Calculated properties

DFT-r2SCAN gives CsGaS2-mC16 in C2/c, no. 15 a net magnetic moment of 0.00 μB/formula unit.